Simulation summary

Within DFT-r2SCAN, NaAg4GaO4 in C222_1 is found to have a unit cell volume of 606.4 Å³ and a number of atoms in the cell of 40.